First-principles data

PET-OMat-S (machine-learned potential) predicts that NiGe (nickel monogermanide) (No. 59) has a volume of the unit cell (Z = 2) of 53.02 Å³.

DFT-LDA gives NbTa2V3 (No. 166) a volume of the unit cell (hexagonal axes, 18 atoms) of 273.6 Å³ and a volume per atom of 15.20 Å³.

DFT (PBEsol) gives Mo2PbSn3 (No. 42) a volume of the unit cell (24 atoms) of 498.9 Å³ and a volume per atom of 20.79 Å³.

rVV10 gives 1T-PtSe2 (P-3m1) a volume of the unit cell (Z = 1) of 65.34 Å³.

r²SCAN0 predicts that Cu2Se (dicopper selenide) (No. 224) has a volume of the unit cell of 140.8 Å³ and a number of atoms in the cell of 6.

r²SCAN+rVV10 gives Ni23Zr6 (No. 225) a volume of the unit cell of 1458 Å³, a number of atoms in the cell of 116 and a volume per atom of 12.57 Å³.

r2SCAN meta-GGA predicts that LuAsO4 (lutetium orthoarsenate) (No. 63) has a volume of the unit cell of 334.6 Å³ and a number of formula units Z of 4.

HISS predicts that Cu3Au-type Pt3Sn has a volume of the unit cell (Z = 1) of 63.95 Å³.

DFT (PBEsol) gives Pb2O3 (P21/c) a volume of the unit cell of 308.6 Å³ and a number of atoms in the cell of 20.

r2SCAN meta-GGA gives RhCuZnGa (F-43m) a volume of the unit cell (Z = 4) of 210.2 Å³ and a volume per atom of 13.14 Å³.

r2SCAN meta-GGA gives In5IrSc6 (No. 71) a volume of the unit cell of 510.5 Å³, a number of formula units Z of 2 and a volume per atom of 21.27 Å³.

r²SCAN+rVV10 predicts that ordered Hg0.2Cd0.8Te (No. 82) has a volume of the unit cell of 692.4 Å³ and a number of atoms in the cell of 20.

r2SCAN meta-GGA gives Mn2RhTi3 (No. 164) a volume of the unit cell (6 atoms) of 82.08 Å³.

r²SCAN0 gives BeO32Sr15 (No. 8) a volume of the unit cell (Z = 2) of 1332 Å³.

DFT (PBEsol) predicts that AlSiY (No. 63) has a volume of the unit cell of 253.3 Å³ and a number of atoms in the cell of 12.

PET-OMat-S (machine-learned potential) predicts that NaHg (Cmcm) has a volume of the unit cell of 425.0 Å³, a number of atoms in the cell of 16 and a volume per atom of 26.56 Å³.